optPBE-vdW gives Mg3Be2CdTe6 [Cm] a unit cell volume (24 atoms) of 735.2 Å³.

r2SCAN predicts that LaCuIn [P-62m] has a unit-cell volume of 211.8 Å³ and a number of formula units Z of 3.

r2SCAN+rVV10 gives Rb3Fe2Se4 [Pnma] a conventional cell volume (36 atoms) of 1074 Å³.

r2SCAN gives Ag3Al5S9 [P1] a cell volume V (34 atoms) of 733.4 Å³.

r2SCAN predicts that BaMg2PtAg [Fmm2] has a unit-cell volume of 491.2 Å³ and a number of atoms in the cell of 20.

r2SCAN+D3(BJ)-ATM predicts that Ca2CdSe3 [Immm] has a unit cell volume of 315.5 Å³ and a number of atoms in the cell of 12.

r2SCAN+rVV10 predicts that Ta28HgTe4Se4 [P4mm] has a unit cell volume of 769.2 Å³, a number of atoms in the cell of 37 and a volume per atom of 20.79 Å³.

PBE+U gives EuPd2Ag3 [P6322] a unit cell volume of 232.2 Å³, a number of atoms in the cell of 12 and a volume per atom of 19.35 Å³.

PET-OMat-S (machine-learned potential) predicts that B3P2Sb [Imm2] has a unit cell volume (Z = 2) of 163.7 Å³.

PET-OMat-S (machine-learned potential) predicts that Mg3Al2Se6 [R3] has a cell volume V (hexagonal axes) of 893.9 Å³ and a number of formula units Z of 3.

GFN1-xTB (tight binding) predicts that InGa3O6 [Cm] has a unit-cell volume of 250.9 Å³, a number of formula units Z of 2 and a volume per atom of 12.55 Å³.

PBEsol predicts that CrW5B8 [C2] has a cell volume V (28 atoms) of 260.9 Å³ and a volume per atom of 9.316 Å³.